Q: What does r2SCAN+D3(BJ)-ATM give for rubidium potassium sodium bromide (RbK₂NaBr₄) in #10 (+3% biaxial strain in (001), no Poisson relaxation)?
A: The ε_s is 8.3.

Q: What does r2SCAN+rVV10 give for mercury plutonium bromide (HgPuBr₆) in #12?
A: The in-plane hole effective mass is 2.1 m₀, the density of states effective mass of holes is 2.1 m₀, the effective DOS N_v (T = 300 K) is 7.4e+19 per cm³, the splitting between the top valence band and the next same-spin band is 0.11 eV and the separation of the valence-band edges of the two spin channels is 0.03 eV.